Zn2OS in I-42d, no. 122 | SevenNet-0 (machine-learned potential) | volume of the conventional unit cell: 253.4 Å³ | number of formula units Z: 4 | volume per atom: 15.83 Å³